Computed values

formula & space group & case & experiment & theory & remark & result \\
\hline
LiScBr4 & P2/m & - & - & r2SCAN+D3(BJ) & doubtful & electron effective mass 1.28 mₑ \\
SbSeCl & P63mc & sheet, 2 layers & - & LDA & - & energy of cleavage 0.21 J/m^2 \\
TiV2O4 & Fd-3m & (100) surface, ending in Ti over V2O4, from the bulk band edges & - & HSE06 & - & surface ionization energy 3.84 eV \\
triclinic Au5BiS4 & P-1 & - & - & PET-OMat-S (machine-learned potential) & - & Hill shear modulus 10.10 GPa; modulus of elasticity (Hill average) 27.93 GPa; νH 0.383; polycrystalline longitudinal sound velocity 2.450 km/s; vt (polycrystal) 1.066 km/s; Debye temperature derived from elastic moduli 123.1 K \\
triclinic Li2Mo4O13 & P-1 & - & - & HSE06 & - & calculated bandgap 3.57 eV \\
hexagonal YCd2 & P6/mmm & - & - & r2SCAN & - & shear modulus of elasticity 37.0 GPa; Young's modulus E 92.5 GPa; Poisson's coefficient ν 0.25; density ρ 7.14 g/cm³; modulus of hydrostatic compression 60.1 GPa; elastic anisotropy (universal index) 0.34 \\
CuNiMnS4 & Imma & - & - & r2SCAN & - & μ_Ni -0.81 Bohr magnetons; μ_Mn 2.86 Bohr magnetons \\
HfNF & Pmmn & - & - & r2SCAN+rVV10 & - & energy above the ground-state hull 85 meV atom⁻¹; cohesive energy (E_coh) 6.94 eV atom⁻¹; density ρ 9.09 g/cm³; spin-orbit-corrected formation energy per atom -2.808 eV atom⁻¹ \\
Pd3InBi2 & Cmcm & - & - & r2SCAN & - & hyperbolic spectral bandwidth Δ(ħω) 0.00 eV; average interband ε₂ between 800 and 2500 nm 55 \\
cubic Li2Se(111) covered by trigonal MgI2(0001) & - & - & - & r2SCAN+rVV10 & - & W_sep 0.231 J/m^2; shortest nearest-neighbor distance across the interface 2.99 Å; interfacial dipole shift -0.354 eV \\
h-BN & P63/mmc & at 2 GPa & BN (hexagonal, P63/mmc) at ambient pressure: exciton binding energy = 130 meV, refractive index = 1.8 & HSE06+BSE & - & Eb^exc of the direct-exciton ground state 0.676 eV; energy of the first bright exciton 5.259 eV; n(589 nm) with excitonic effects 2.210 \\
monoclinic MnFe2 & C2/m & - & - & PBEsol & - & electron-phonon resistivity at 300 K 85.0 μΩ-cm \\
rhombohedral Ba2MgC6O6N6 & R-3 & - & - & r2SCAN with spin–orbit coupling & - & r2SCAN band gap with spin-orbit coupling 4.75 eV \\
orthorhombic RbH2SI & Pmma & - & - & r2SCAN+rVV10 & - & iodine 5p band centre (filled states only, valence band top at zero) -0.48 eV \\
tetragonal Y2MgCo & P4/mmm & - & - & r2SCAN & - & magnetisation μ0M 0.13 T; P(EF) 73 % \\
SrBiO2I & Cmcm & - & - & r2SCAN & - & energy above the ground-state hull 0.0 meV atom⁻¹; cohesive energy (E_coh) 4.22 eV atom⁻¹; density ρ 6.49 g/cm³; spin-orbit-corrected formation energy per atom -1.931 eV atom⁻¹ \\
monoclinic Mg5MnS6 & C2/m & - & - & r2SCAN and HSE06 & - & max. polar LO freq. 397 cm⁻¹ \\
Ru5AuAl6 & Immm & - & - & r2SCAN & - & maximum ρλ over the transport axes 22.7 ×10⁻¹⁶ Ω m² \\
hexagonal Mo2Mn3Si & P6_3/mmc & - & - & r2SCAN & - & magnitude of CQ(Mn) 19.4 MHz; maximum manganese nuclear quadrupole resonance (NQR) frequency 5.57 MHz; electric field gradient (EFG) Vzz at silicon nuclei -3.50 ×10²¹ V/m²; (Vxx − Vyy)/Vzz at the Si site 0.07 \\
monoclinic In3AsTe3 & Cm & - & - & HSE06 with spin–orbit coupling & - & undoped conductivity-to-relaxation-time ratio in the third most conductive principal direction at 300 K 0.00047 ×10¹⁸ per Ω m s; undoped conductivity-to-relaxation-time ratio in the third most conductive principal direction at 600 K 0.054 ×10¹⁸ per Ω m s; undoped conductivity-to-relaxation-time ratio in the third most conductive principal direction at 900 K 0.32 ×10¹⁸ per Ω m s \\
orthorhombic YB2C & Pmma & on the lattice of UB2C & - & PBEsol+U & - & electronic DOS in a window of about ±0.2 eV centered on the Fermi energy 0.233 states/eV per atom \\
quadruple perovskite ErCu3Fe4O12 & - & - & - & r2SCAN+U and PBEsol+U & - & static dielectric constant κ 64.3 \\
junction between HgxZn1−xS (x = 0.4375) and Ge, pseudomorphic on Ge(110) & - & - & - & HSE06 with spin–orbit coupling & this method failed a lab check: barrier for electrons & CBO (Ge relative to Hg0.4375Zn0.5625S) 0.542 eV \\
KCaNpBr6 & P-31c & - & - & r2SCAN+U & - & energy above the ground-state hull 24 meV atom⁻¹; density ρ 3.84 g/cm³ \\
tetragonal PuAl & P4/mmm & - & - & PBEsol & - & formation enthalpy -0.38 eV atom⁻¹ \\
Ta2Te3 & C2/m & Ta and Te on each other's sites, charge: 0 & - & r2SCAN+rVV10 & - & energy required to interchange two atoms on nearby lattice sites 4.50 eV \\
trigonal Ga3BN2P2 & P3m1 & on the lattice of Al3BN2P2 & - & r2SCAN & - & lowest q = 0 optical phonon frequency ν_opt (minus sign if imaginary) 71.37 cm⁻¹ \\
monoclinic Al4N3P & Pm & - & - & PBEsol & - & electron effective mass 0.25 mₑ \\
cubic Li2Se(111) covered by cubic Na2Te(111) & - & - & - & r2SCAN+rVV10 & - & W_sep 0.29 J/m^2; shortest nearest-neighbor distance across the interface 2.76 Å; interfacial dipole shift -0.53 eV \\
tetragonal ordered Mg0.5Hg0.5S & P-4m2 & - & - & r2SCAN & - & single-crystal elastic constant C11 90.3 GPa; single-crystal elastic constant C12 37.3 GPa; single-crystal elastic constant C13 52.0 GPa; single-crystal elastic constant C33 67.3 GPa; single-crystal elastic constant C44 25.2 GPa; single-crystal elastic constant C66 10.3 GPa \\
rhombohedral Sn4P3 & R-3m & - & - & r2SCAN & - & density of states at the Fermi energy including spin-orbit interaction 0.24 per eV per atom \\
Ti4MnIr5 & P4/mmm & - & - & r2SCAN & - & Ti 3d PDOS at EF (states/eV/Ti atom) 0.95; Mn 3d PDOS at EF (states/eV/Mn atom) 0.16; Ir 5d PDOS at EF (states/eV/Ir atom) 0.52 \\